First-principles data

Crystal  Space group  Method  Result
InAu<sub>8</sub>Ag<sub>3</sub>  P2/m, #10  r2SCAN  volume of the conventional unit cell (Z = 1) 212.9 Å³
ZnPtSb  F-43m, #216  r2SCAN  unit cell volume 237.5 Å³; number of atoms in the cell 12
NaAs  P2<sub>1</sub>2<sub>1</sub>2<sub>1</sub>, #19  BLYP  cell volume V 421.3 Å³; number of formula units Z 8
ZrPa<sub>8</sub>S<sub>17</sub>  C2/m, #12  r2SCAN  unit cell volume 1191 Å³; number of atoms in the cell 52
ordered In<sub>0.5</sub>Ga<sub>0.5</sub>As<sub>0.75</sub>Sb<sub>0.25</sub>  P3m1, #156  rev-vdW-DF2  unit-cell volume 222.3 Å³; number of atoms in the cell 8; volume per atom 27.79 Å³
SnHf<sub>3</sub>C  Pm-3m, #221  optB88-vdW  unit cell volume 92.15 Å³; number of formula units Z 1; volume per atom 18.43 Å³
Hg<sub>3</sub>Ca<sub>3</sub>Sb<sub>4</sub>  I-43d, #220  r2SCAN  conventional cell volume 1102 Å³; number of formula units Z 4
InKCl<sub>4</sub>  Pnna, #52  r2SCAN  unit cell volume 746.2 Å³; number of formula units Z 4
ScHfGe4  Pm  optB88-vdW  conventional cell volume 113.0 Å³; number of formula units Z 1; volume per atom 18.83 Å³
AuNa<sub>3</sub>O  Pm-3m, #221  PW91  unit-cell volume (Z = 1) 98.24 Å³
LuMn4P12  Im-3  PBE  cell volume V (Z = 2) 493.7 Å³
ordered Sn<sub>0.75</sub>Ge<sub>0.25</sub>Se  Pm, #6  r2SCAN+rVV10  conventional cell volume 210.8 Å³; number of atoms in the cell 8